Computed values

We ran r2SCAN on the (001) surface of Sr2GaSnN (space group P21/m) and found that its surface energy γ is 0.58 J m⁻².
We ran r2SCAN+rVV10 with HSE06 band edges on F-43m CdSe(100) on I4/mmm Sr3Ti2O7(001) and found that its VBO (CdSe relative to Sr3Ti2O7) is 0.947 eV and its CBO (CdSe relative to Sr3Ti2O7) is -1.12 eV.
When K3AsF6 (space group P21/c) is calculated with r2SCAN, the effective electron mass at 13° to the a direction is 1.6 m_e, the electron m* (∥ b) is 2.1 m_e and the electron effective mass at 13° from the normal to the ab plane is 2.7 m_e.
When AuLaSe2 (space group Pnnm) ((010) in-plane biaxial strain of -3%) is calculated with PET-OMat-S+D3(BJ) (machine-learned potential), the volume is 26.9 Å^3/atom.
When Ni4Be2Zn (space group I4mm) is calculated with r2SCAN, the maximum on-site magnetic moment is 0.14 Bohr magnetons, the Js is 0.03 T and the magnitude of the spin polarisation P at the Fermi energy is 19 %.
When Zr4NbN4 (space group I4/m) is calculated with r2SCAN, the N(E) within ~0.2 eV of EF is 0.320 states/eV per atom, the Voigt–Reuss–Hill shear modulus is 139.9 GPa, the E_VRH is 350.5 GPa, the elastic stiffness c11 is 449.2 GPa, the elastic stiffness c12 is 167.9 GPa and the elastic stiffness c13 is 108.5 GPa.
When Pd4La3Si4 (space group Immm) is calculated with r2SCAN, the ΔSC is 0.64 meV, the relative width of the superconducting gap distribution is 48 %, the superconducting London penetration depth is 74 nm, the superconducting coherence length is 70 nm, the electronic specific heat coefficient γ including electron-phonon enhancement is 32 mJ/(K² mol of formula units) and the total DOS at the Fermi level (both spins) is 0.71 per eV per atom.
We ran r2SCAN on Zr4ScN (space group C2/c) and found that its reflectivity for light of wavelength 450 nm is 51 %, its reflectivity for light of wavelength 550 nm is 54 %, its reflectivity for light of wavelength 633 nm is 55 % and its reflectivity for light of wavelength 650 nm is 55 %.
We ran r2SCAN on GaBiAsO6 (space group P-31c) and found that its optical absorption per unit volume of a small spherical particle in water between 400 and 700 nm is 16 μm²/μm³ and its optical absorption per unit volume of a small spherical particle in water between 700 and 1350 nm is 12 μm²/μm³.
When KGdNb6Cl18 (space group R3) is calculated with r2SCAN+rVV10, the principal EFG component Vzz at the K site is 0.22 ×10²¹ V/m², the (Vxx − Vyy)/Vzz at the K site is 0.00, the K NQCC (absolute value) is 0.323 MHz, the highest NQR transition frequency for K is 0.161 MHz, the principal EFG component Vzz at the Gd site is -0.97 ×10²¹ V/m² and the (Vxx − Vyy)/Vzz at the Gd site is 0.00.
When amorphous Al65Si35 oxynitride with 20% N is calculated with r2SCAN+rVV10 (remark: a learned potential made the glass), the harmonic vibrational heat capacity per unit mass at 100 K is 0.217 J/(g K), the harmonic vibrational heat capacity per unit mass at 150 K is 0.384 J/(g K), the harmonic vibrational heat capacity per unit mass at 200 K is 0.533 J/(g K), the harmonic vibrational heat capacity per unit mass at 250 K is 0.658 J/(g K), the harmonic vibrational heat capacity per unit mass at 300 K is 0.759 J/(g K) and the harmonic vibrational heat capacity per unit mass at 400 K is 0.904 J/(g K).
We ran r2SCAN on Ti4O5 (space group I4/m) and found that its distance between the nearest titanium and oxygen atoms is 2.00 Å.